With DFT-PBEsol, we obtain for In5AlN3As3 (P3m1) a lowest Γ-point phonon frequency excluding acoustic modes (imaginary reported as negative) of 26.61 1/cm.
Calculations on TaRhCuNi<sub>3</sub> (R3m) with DFT-PBEsol yield an atomic volume of 12 Å^3/atom.
Calculations on CuHg(SeO<sub>3</sub>)<sub>2</sub> (P2<sub>1</sub>/c) with rVV10 yield a m<sub>spin</sub>(Cu) of 0.59 μ_B.
With DFT-r2SCAN, we obtain for CsCuF5 (C2/m) (on the lattice of CsAgF5) a lowest Γ-point phonon frequency excluding acoustic modes (imaginary reported as negative) of 47.82 1/cm.
Calculations on I-42m Ag2ZnSnS4(103) on I-42d CuInSe2(101) with r2SCAN+rVV10 yield an interfacial work of separation of 0.727 J m-2, a closest atomic contact across the interface of 2.22 Å and an interface dipole of 0.407 eV.
Calculations on CaGaSn<sub>2</sub> (P4/mmm) with DFT-r2SCAN yield a R(450 nm) of 80 %, a R(550 nm) of 80 %, a R(633 nm) of 79 % and a R(650 nm) of 78 %.
With r2SCAN+SOC, we obtain for La<sub>3</sub>Au<sub>2</sub> (P4/mbm) a density of electronic states g(E) within roughly 0.2 eV on either side of the Fermi level of 1.074 states/eV per atom and a total energy with respect to the I4/mmm structure of -49.83 meV atom⁻¹.
Calculations on HTT lanthanum cuprate with DFT-r2SCAN yield a 2p orbital population per O atom (occupied states) of 4.9 and an O 2p-band center vs. VBM (occupied states) of -3.26 eV.